Simulation summary

SiGeO4 (Cm); DFT-r2SCAN; unit cell volume 392.6 Å³; number of formula units Z 4